Crystal  Space group  Method  Result
NH₄V(NH₃)O(PO₄)  P2₁, #4  r²SCAN+U+rVV10  cell volume V (Z = 2) 272.3 Å³
HfZrAl  Pm, #6  HSE06 hybrid DFT  cell volume V 124.8 Å³; number of atoms in the cell 6; volume per atom 20.81 Å³
CdHg₂In₃Sb₃Se₃  Cm, #8  DFT (PBEsol)  cell volume V 761.9 Å³; number of atoms in the cell 24; volume per atom 31.75 Å³
SnSb  P4/mmm  PET-MAD-S 1.6 (machine-learned potential)  cell volume V (Z = 3) 173.0 Å³